When AuF6Fe [R-3] is calculated with r²SCAN+U, the isochoric specific heat at 298 K is 0.463 J/(g K). When BaMn2P2 [I4/mmm] is calculated with r2SCAN meta-GGA, the computed band gap is 0.5 eV. When Ge2Pt2Sr3 [Immm] is calculated with r2SCAN meta-GGA, the field gradient Vzz (Ge) is 5.40 ×10²¹ V/m², the quadrupole coupling size (Ge) is 25.6 MHz and the highest NQR line (Ge) is 4.23 MHz. We ran r²SCAN with HSE06 band edges on S vacancy in Ag2ZnSnS4 [I-4] (remark: further charges may be stable) and found that its emission width at 300 K (electron capture at charge +2) is 0.37 eV. When AgCuPd4 [C2/m] is calculated with PET-OMAD-S (machine-learned potential), the bulk modulus is 173 GPa. When Dy4SnTe3 [R-3m] is calculated with r²SCAN+rVV10, the energy of formation is -1.4 eV per atom. When AlCMnSc2 [P4/mmm] is calculated with r2SCAN meta-GGA, the volume is 16 Å³ per atom. When Ba2Cu3P [Pmm2] is calculated with PET-OMat-S (machine-learned potential), the lowest optical phonon at the zone centre (negative if imaginary) is 64.36 cm⁻¹.